1. W2CrPdN in P4/mmm: PBEsol+DMFT Sommerfeld coefficient 15.150 mJ/(mol K²)
2. ordered Zr0.5Ti0.5SnSe in P4mm: PBEsol+DMFT Sommerfeld coefficient 3.390 mJ/(mol K²)
3. ordered Ta1.5Nb1.5Ir in R32: PBEsol+DMFT Sommerfeld coefficient 5.372 mJ/(mol K²)
4. ordered Al0.5Ga0.5NbSb in P-4m2: PBEsol+DMFT Sommerfeld coefficient 3.810 mJ/(mol K²)
5. MgVN2(11-20) in R-3m, 8.7 Å thick film: PBEsol+DMFT Sommerfeld coefficient 12.376 mJ/(mol K²)
6. HfTaNbAu in F-43m: PBEsol+DMFT Sommerfeld coefficient 8.748 mJ/(mol K²)
7. Ni5SnSe2 in I4/mmm, atomically thin sheet, 2 monolayers: PBEsol+DMFT Sommerfeld coefficient 15.648 mJ/(mol K²)
8. Cr3Cu in P63/mmc: PBEsol+DMFT Sommerfeld coefficient 12.156 mJ/(mol K²)
9. Ni2SSe2 in R-3m, P = 1.5 GPa: PBEsol+DMFT Sommerfeld coefficient 8.695 mJ/(mol K²)
10. TaRuCoGa in F-43m, biaxially strained by -1% in the (111) plane: PBEsol+DMFT Sommerfeld coefficient 17.332 mJ/(mol K²)
11. NiAl2 in Cmmm: PBEsol+DMFT Sommerfeld coefficient 3.078 mJ/(mol K²)
12. ReFe2In in Fm-3m, same cell size and shape as MnFe2In: PBEsol+DMFT Sommerfeld coefficient 64.04 mJ/(mol K²)
13. Y5Ti3N8 in R-3m: PBEsol+DMFT Sommerfeld coefficient 13.60 mJ/(mol K²)
14. TaNiGa in Cmcm: PBEsol+DMFT Sommerfeld coefficient 3.174 mJ/(mol K²)
15. Co2Cu5 in C2/m: PBEsol+DMFT Sommerfeld coefficient 49.049 mJ/(mol K²)
16. TiCo2NiSi2 in Pmn21: PBEsol+DMFT Sommerfeld coefficient 16.194 mJ/(mol K²)
17. YTi2N3 in I4/mmm: PBEsol+DMFT Sommerfeld coefficient 6.834 mJ/(mol K²)
18. Fe2CuAl3, (110)-oriented film, approximately 8 Å thick, with Ag on the outermost Cu sites: PBEsol+DMFT Sommerfeld coefficient 39.702 mJ/(mol K²)
19. PbCoS2 in P4/nmm, on the lattice of BaCoS2: PBEsol+DMFT Sommerfeld coefficient 36.684 mJ/(mol K²)
20. LaNi2Sn in R-3m: PBEsol+DMFT Sommerfeld coefficient 10.960 mJ/(mol K²)
21. Nb2CrFe3 in P63/mmc: PBEsol+DMFT Sommerfeld coefficient 38.292 mJ/(mol K²)
22. D022 TaNi3 in I4/mmm: PBEsol+DMFT Sommerfeld coefficient 3.976 mJ/(mol K²)
23. BaSrRh2O6 in P3m1: PBEsol+DMFT Sommerfeld coefficient 19.39 mJ/(mol K²)
24. Y2NiAl4Ge2 in I4/mmm, -3.6% biaxial strain in the (110) plane: PBEsol+DMFT Sommerfeld coefficient 8.307 mJ/(mol K²)